{"compound": "CaAl₂TiN₄", "space_group": "#7", "method": "hybrid DFT (HSE06)", "unit cell volume (Z = 2) [Å³]": 196.5}
{"compound": "BaLaCu₂Sb₂", "space_group": "#164", "method": "DFT (r2SCAN)", "unit cell volume [Å³]": 161.8, "number of formula units Z": 1}
{"compound": "NiCu", "space_group": "#65", "method": "DFT-PBE", "unit cell volume (4 atoms) [Å³]": 45.47}
{"compound": "BaPbSr₂Ti₄O₁₂", "space_group": "#123", "method": "DFT-PBE", "unit cell volume (20 atoms) [Å³]": 250.5}
{"compound": "In₄BAl₃N₈", "space_group": "#8", "method": "PET-MAD-S 1.6 (machine-learned potential)", "unit cell volume (32 atoms) [Å³]": 393.8, "volume per atom [Å³]": 12.31}
{"compound": "TaV3Co4Ge4", "space_group": "Cc", "method": "DFT (r2SCAN)", "unit cell volume (48 atoms) [Å³]": 619.4, "volume per atom [Å³]": 12.90}
{"compound": "BaPbZr₂O₆", "space_group": "#25", "method": "DFT-PBE", "unit cell volume (Z = 1) [Å³]": 151.2}
{"compound": "Mg₂PdPt", "space_group": "#225", "method": "DFT (r2SCAN)", "unit cell volume [Å³]": 248.8, "number of atoms in the cell": 16}
{"compound": "CuSeO₄", "space_group": "#2", "method": "r2SCANh", "unit cell volume (Z = 2) [Å³]": 145.1, "volume per atom [Å³]": 12.09}
{"compound": "bcc Co", "method": "DFT (LDA)", "unit cell volume (2 atoms) [Å³]": 20.36}
{"compound": "V2CrZn", "space_group": "P4/mmm", "method": "DFT (r2SCAN)", "unit cell volume [Å³]": 51.72, "number of formula units Z": 1}
{"compound": "VFeCo₂N", "space_group": "#47", "method": "MACE-MPA-0 (machine-learned potential)", "unit cell volume [Å³]": 52.34, "number of atoms in the cell": 5}
{"compound": "Cd2Sn3ZnO6", "space_group": "P4mm", "method": "r2SCAN+rVV10", "unit cell volume (Z = 1) [Å³]": 185.3, "volume per atom [Å³]": 15.44}
{"compound": "Sr₃YCo₂O₈", "space_group": "#6", "method": "r2SCAN+U", "unit cell volume [Å³]": 175.3, "number of formula units Z": 1}
{"compound": "Ag₂PbPdBr₈", "space_group": "#10", "method": "r2SCAN+rVV10", "unit cell volume [Å³]": 341.3, "number of formula units Z": 1}
{"compound": "Sc4SnSb2Se", "space_group": "I-42m", "method": "DFT-PBEsol", "unit cell volume [Å³]": 523.0, "number of atoms in the cell": 16, "volume per atom [Å³]": 32.69}
{"compound": "GeBi2Sb2Te7", "space_group": "P-3m1", "method": "rVV10", "unit cell volume (12 atoms) [Å³]": 407.6}
{"compound": "ordered Cs₁₄Hg₀.₅Zn₃.₅P₇", "space_group": "#148", "method": "hybrid DFT (HSE06)", "unit cell volume (hexagonal axes) [Å³]": 6453, "number of atoms in the cell": 150, "volume per atom [Å³]": 43.02}
{"compound": "Rb₂SeCl₆", "space_group": "#225", "method": "PET-MAD-S 1.6 (machine-learned potential)", "unit cell volume (Z = 4) [Å³]": 1024}
{"compound": "Nb₃Rh", "space_group": "#225", "method": "vdW-DF3-opt1", "unit cell volume [Å³]": 263.3, "number of atoms in the cell": 16}
{"compound": "ordered Sn₀.₁Ge₀.₃Si₀.₆", "space_group": "#44", "method": "DFT (r2SCAN)", "unit cell volume (20 atoms) [Å³]": 442.6}
{"compound": "SrPbO₂", "space_group": "#11", "method": "rev-vdW-DF2", "unit cell volume [Å³]": 156.7, "number of formula units Z": 2, "volume per atom [Å³]": 19.59}
{"compound": "BeZrIrAl", "space_group": "#131", "method": "DFT-PBEsol", "unit cell volume [Å³]": 119.6, "number of formula units Z": 2}
{"compound": "CoNi₆Zn", "space_group": "#225", "method": "DFT-PBEsol", "unit cell volume [Å³]": 339.5, "number of formula units Z": 4}